Calculated properties

PET-OMat-S (machine-learned potential) gives Ni2PtCo (I-4m2) a volume of the unit cell (8 atoms) of 96.80 Å³.
DFT-r2SCAN predicts that Ga2PdNi3La2 (P3m1) has a cell volume V of 151.0 Å³ and a number of atoms in the cell of 8.